First-principles data

formula & space group & case & method & result \\
\hline
Mg3Au3Al2 & P63/mcm, hexagonal & - & r2SCAN & modulus of rigidity 40.9 GPa; Young modulus 107 GPa; Poisson ratio (ν) 0.31; mass per unit volume 8.37 g/cm3; incompressibility K 93.1 GPa; universal anisotropic index 0.06 \\
K2PdAt4 & P4/mmm, tetragonal & - & HSE06 & theoretical band gap Eg 0.9 eV \\
C9H3Cl3N4O5 & P21, monoclinic & - & r2SCAN+rVV10 & theoretical minimum direct band gap 2.85 eV \\
MnV5(PO4)6 & P1, triclinic & - & r2SCAN+U & E_form -2.5 eV/atom \\
Ni2Mn3O8 & C2/m, monoclinic & - & r2SCANh & E_form -1.8 eV/atom \\
Zn2OSe & I-42d, tetragonal & hole transport & HSE06 with spin–orbit coupling & S at carrier concentration 1e+18 cm⁻³ and T = 600 K 771 μV/K; S at carrier concentration 1e+19 cm⁻³ and T = 600 K 573 μV/K; S at carrier concentration 1e+20 cm⁻³ and T = 600 K 375 μV/K; S at carrier concentration 1e+21 cm⁻³ and T = 600 K 182 μV/K \\
Zr3ON & R-3, rhombohedral & - & r2SCAN & percentage change in lattice constant a for a volume change of 1% 0.33; percent change in lattice parameter c per 1% change in volume 0.34 \\
FePdSi & P4/nmm, tetragonal & - & r2SCAN & C_abs/V of a small sphere in water (400–700 nm) 16 μm²/μm³; C_abs/V of a small sphere in water (700–1350 nm) 5.2 μm²/μm³ \\